rhombohedral PrRbSe₂ (space group R-3m) was studied in r²SCAN+rVV10, where its electron mass (in the ab plane) equals 0.47 m_e and its electron mass (along c) equals 0.71 m_e. RbKMoS4 (space group P21/m) was studied in r²SCAN+rVV10, where its electron mass (along b) equals 0.87 m_e, its electron mass (at 11° from the normal to the ab plane) equals 4.2 m_e and its electron mass (at 11° from a) equals 11 m_e. Within r²SCAN+U, Na7U5Si4O24 (space group P-1) is found to have an electron mass (along a) of 43 m_e. Within r²SCAN+rVV10, NaInSn2F8 (space group P2/m) is found to have an electron mass (normal to the bc plane) of 0.49 m_e, an electron mass (along b) of 0.63 m_e and an electron mass (along c) of 0.93 m_e.